{"formula": "CuRu3O12", "sg": "R3c", "xc": "r2SCAN+U", "unit cell volume (hexagonal axes) [Å³]": 1787, "number of formula units Z": 6, "volume per atom [Å³]": 18.61}
{"formula": "Pb2TeCl2", "sg": "R-3m", "xc": "rVV10", "unit cell volume (hexagonal axes, Z = 3) [Å³]": 487.9, "volume per atom [Å³]": 32.53}
{"formula": "WMoSe2Te2", "sg": "Cm", "xc": "HSE06+D3", "unit cell volume (12 atoms) [Å³]": 273.5, "volume per atom [Å³]": 22.79}
{"formula": "CaMnO2", "sg": "C2/c", "xc": "r2SCAN+U", "conventional cell volume [Å³]": 394.2, "number of atoms in the cell": 32, "volume per atom [Å³]": 12.32}
{"formula": "CaScLi2Ga2", "sg": "P-3m1", "xc": "r2SCAN", "cell volume (6 atoms) [Å³]": 124.3}
{"formula": "NiAuZn", "sg": "P4mm", "xc": "r2SCAN", "cell volume [Å³]": 81.96, "number of formula units Z": 2}
{"formula": "CsKBr2", "sg": "P4/mmm", "xc": "PBE", "conventional cell volume [Å³]": 153.1, "number of atoms in the cell": 4}
{"formula": "CaZrSi2", "sg": "Amm2", "xc": "PBEsol", "unit-cell volume (Z = 2) [Å³]": 155.8}
{"formula": "PdPt4Se8", "sg": "R-3m", "xc": "r2SCAN", "unit cell volume (hexagonal axes) [Å³]": 877.5, "number of atoms in the cell": 39}
{"formula": "CaZnPH", "sg": "P63mc", "xc": "MS-B86bl", "volume of the unit cell [Å³]": 137.6, "number of formula units Z": 2, "volume per atom [Å³]": 17.19}
{"formula": "NiAl5", "sg": "R-3c", "xc": "PBE", "conventional cell volume (hexagonal axes, Z = 6) [Å³]": 541.5, "volume per atom [Å³]": 15.04}
{"formula": "Mg3STe2", "sg": "Imm2", "xc": "vdW-DF2", "unit cell volume [Å³]": 374.2, "number of atoms in the cell": 12, "volume per atom [Å³]": 31.18}
{"formula": "HoVB4", "sg": "P6/mmm", "xc": "PBEsol", "cell volume [Å³]": 56.22, "number of atoms in the cell": 6}
{"formula": "Zr3In", "sg": "I4/mmm", "xc": "r2SCAN", "unit cell volume (Z = 2) [Å³]": 180.2}
{"formula": "chalcopyrite BeSnAs2", "sg": "I-42d", "xc": "HSE06", "conventional cell volume (Z = 4) [Å³]": 353.4}
{"formula": "Ba2LaTaO6", "sg": "R-3", "xc": "MACE-MPA-0 (machine-learned potential)", "unit cell volume (hexagonal axes) [Å³]": 498.5, "number of atoms in the cell": 30}
{"formula": "MnHg8O", "sg": "C2/m", "xc": "r2SCAN", "cell volume (Z = 4) [Å³]": 970.0}
{"formula": "Na2CoO3", "sg": "C2/m", "xc": "r2SCAN", "cell volume (Z = 4) [Å³]": 239.8, "volume per atom [Å³]": 9.990}
{"formula": "NaCu3O2", "sg": "R-3m", "xc": "PBE", "volume of the conventional unit cell (hexagonal axes, 18 atoms) [Å³]": 269.9}
{"formula": "Cu2NiWS5", "sg": "P21/m", "xc": "HSE06+D3", "volume of the unit cell [Å³]": 562.7, "number of formula units Z": 4, "volume per atom [Å³]": 15.63}
{"formula": "Sc3GeSe2", "sg": "Immm", "xc": "r2SCAN", "unit cell volume (12 atoms) [Å³]": 247.9}
{"formula": "Rb3W2I9", "sg": "R3m", "xc": "r2SCAN+rVV10", "volume of the unit cell (hexagonal axes, Z = 3) [Å³]": 1625, "volume per atom [Å³]": 38.69}
{"formula": "In5GaP6", "sg": "P-4m2", "xc": "PBEsol", "volume of the conventional unit cell [Å³]": 292.9, "number of formula units Z": 1}
{"formula": "SrLa2Ag", "sg": "P4mm", "xc": "PBEsol+D3(BJ)", "conventional cell volume (Z = 1) [Å³]": 120.7}
{"formula": "wurtzite AlP", "sg": "P63mc", "xc": "PET-OMAD-S+D3(BJ) (machine-learned potential)", "volume of the conventional unit cell [Å³]": 79.87, "number of atoms in the cell": 4}
{"formula": "HfTaNb", "sg": "I4mm", "xc": "r2SCAN", "cell volume (6 atoms) [Å³]": 116.6}
{"formula": "NaLiCdO2", "sg": "C2/m", "xc": "r2SCAN", "unit cell volume (20 atoms) [Å³]": 256.8}
{"formula": "Ca2LiZn3Al4", "sg": "P-4m2", "xc": "r2SCAN", "cell volume V (10 atoms) [Å³]": 195.9}
{"formula": "Sr", "sg": "P63/mmc", "xc": "CHGNet 0.3.0 (machine-learned potential)", "unit cell volume [Å³]": 219.4, "number of atoms in the cell": 4}
{"formula": "Ta2CSi", "sg": "Pmc21", "xc": "LDA", "unit-cell volume [Å³]": 107.5, "number of atoms in the cell": 8, "volume per atom [Å³]": 13.43}
{"formula": "copper germanium telluride", "sg": "Imm2", "xc": "PBEsol", "volume of the unit cell (Z = 2) [Å³]": 314.1}
{"formula": "SrPdSn2Bi", "sg": "I4mm", "xc": "r2SCAN", "unit cell volume (10 atoms) [Å³]": 278.9}